Calculated properties

r²SCAN, against HSE06's band edges gives Bi on Te's site in BeTe (F-43m) an E$_A$ − E$_V$ of 0.91 eV and a depth ΔE of the deepest defect level from the closer of E$_c$ and E$_v$ of 0.91 eV.
r²SCAN, against HSE06's band edges gives Al on Si's site in α-Si3N4 (P31c) an E$_A$ − E$_V$ of 1.12 eV, a depth ΔE of the deepest defect level from the closer of E$_c$ and E$_v$ of 1.12 eV, a defect emission peak energy of 4.25 eV and a classical capture barrier height in the configuration coordinate diagram of 5.91 eV.
a hydrogen-like model (on r²SCAN's band mass) predicts that an Al-for-Ge substitution ($\mathrm{Al_{Ge}}$) in tetragonal ZnBeGe$_2$As$_4$ (I-42m) (remark: a hydrogen-like estimate) has an E$_A$ − E$_V$ of 0.02 eV and a depth ΔE of the deepest defect level from the closer of E$_c$ and E$_v$ of 0.02 eV.